r2SCAN, of the electrons alone, at long wavelengths gives silver bismuth sulfide in No. 166 a refractive index of 3.826 and a birefringence of 0.472.